Calculated properties

r²SCAN predicts that CoAg (P-3m1) has a unit-cell volume (Z = 2) of 56.66 Å³ and a volume per atom of 14.17 Å³.
HSE06+D3(BJ) gives ordered Ta$_{0.75}$Nb$_{0.25}$Se$_{2}$ (P$\bar{3}$m1, #164) a unit cell volume (12 atoms) of 242.0 Å³ and a volume per atom of 20.17 Å³.
r²SCAN predicts that SrCdHf2O6 (P42/nmc) has a unit cell volume (40 atoms) of 521.2 Å³.
PBE gives Ni$_{2}$VScSi$_{2}$ (Pmn2$_{1}$, #31) a unit cell volume (12 atoms) of 161.8 Å³.